Computed values

Cr2Se2Te in R3m | rev-vdW-DF2 | unit cell volume (hexagonal axes, 15 atoms) 319.3 Å³ | volume per atom 21.28 Å³
Hf2BBi in R-3m | r2SCAN+rVV10 | unit cell volume (hexagonal axes, Z = 3) 230.0 Å³
Heusler SnNi2Li | DFT (r2SCAN) | unit cell volume 210.1 Å³ | number of formula units Z 4
BiPbO2F in P21/m | DFT-PBEsol | unit cell volume 181.1 Å³ | number of formula units Z 2 | volume per atom 18.11 Å³
indium gallium arsenide (In5GaAs6) in Cm | DFT-PBE | unit cell volume (Z = 2) 682.8 Å³ | volume per atom 28.45 Å³
barium strontium zinc phosphide (BaSrZnP2) in Cmc21 | DFT-PBEsol | unit cell volume 517.4 Å³ | number of atoms in the cell 20
intermetallic Fe2CoPt in Cmcm | SevenNet-l3i5 (machine-learned potential) (remark: doubtful: it relaxed to a cell whose proportions differ from the given one's by over 8%) | unit cell volume (Z = 4) 198.4 Å³ | volume per atom 12.40 Å³
Mn2VS4 in P2/m | r2SCAN+rVV10 | unit cell volume 483.6 Å³ | number of formula units Z 4
CrCmO3 in R-3c | r2SCAN+U | unit cell volume (hexagonal axes) 341.4 Å³ | number of atoms in the cell 30 | volume per atom 11.38 Å³
MgNiGe2O6 in P21/c | r2SCAN+U | unit cell volume (Z = 4) 447.6 Å³
Sn3SiO8 in C2 | vdW-DF2 | unit cell volume 532.8 Å³ | number of formula units Z 2
intermetallic MgScSn2 in P4/mmm | DFT (r2SCAN) | unit cell volume (Z = 1) 90.73 Å³